First-principles data

Q: What does r2SCAN+rVV10 give for a-C0.95B0.05 (mass density 3.021 g cm⁻³) (remark: a learned potential made the glass)?
A: The Cahill-Pohl minimum thermal conductivity at 300 K is 1.8 W/m-K, the high-temperature k_min from the Cahill model is 5.5 W/m-K, the longitudinal speed of sound is 15.3 km/s and the shear wave speed is 9.71 km/s.

Task: estimate the r2SCAN result for BaCuPo2O7 [Ama2].
Answer: minimum Cu–O interatomic distance 1.92 Å, minimum Po–O interatomic distance 1.98 Å and minimum Ba–O interatomic distance 2.82 Å

Task: estimate the r2SCAN + spin-orbit coupling result for holes in IrBiAs [P21/c] (remark: The undoped crystal's own electrons and holes change the coefficient by 10 μV/K or more up to 10¹⁸ per cm³ at 300 K, up to 10²⁰ at 600 K and up to 10²⁰ at 900 K, and the second set's often at heavier doping and lower temperature too. Those values hang on the gap, and on giving electrons and holes the same relaxation time. r2SCAN usually makes a gap too narrow. HSE06 gives these bands a gap of 0.35 eV).
Answer: Seebeck coefficient at 900 K and a carrier concentration of 1e+18 cm⁻³ 3 μV/K, Seebeck coefficient at 900 K and a carrier concentration of 1e+19 cm⁻³ 27 μV/K, Seebeck coefficient at 900 K and a carrier concentration of 1e+20 cm⁻³ 173 μV/K and Seebeck coefficient at 900 K and a carrier concentration of 1e+21 cm⁻³ 123 μV/K

Task: estimate the r2SCAN result for GdFe4Al8 [I4/mmm].
Answer: largest site-resolved magnetic moment 7.19 μ_B, magnetisation μ_0M 0.00 T, abs(P(E_F)) 43 % and magnetic energy difference ΔE = E_other − E_FM (lowest-energy other order) -25 meV per magnetic atom

Q: What does r2SCAN+rVV10 give for Sr4CaS5 [I4/mmm]?
A: The modulus of elasticity in shear is 37.2 GPa, the Young modulus is 91.3 GPa, the Poisson ratio is 0.23, the density ρ is 3.46 g/cc, the bulk modulus (K) is 55.7 GPa and the elastic anisotropy index Aᵁ is 0.53.

Q: What does r2SCAN give for the (110) face of antiperovskite Ca3BiN?
A: The surface IP is 1.99 eV.

Q: What does r2SCAN give for SrLa4Al4TiO15 [Pmma]?
A: The number of electrons in occupied 5d states per La atom is 1.1, the occupied La 5d band center relative to the valence band maximum is -2.64 eV, the number of electrons in occupied 4f states per La atom is 0.2, the occupied La 4f band center relative to the valence band maximum is -1.63 eV, the number of electrons in occupied 3p states per Al atom is 0.6 and the occupied Al 3p band center relative to the valence band maximum is -3.94 eV.

Q: What does r2SCAN+U give for Rb2UCl6 [C2/m]?
A: The average QTAIM charge of Rb is 0.89 e, the average QTAIM charge of U is 2.41 e and the average QTAIM charge of Cl is -0.70 e.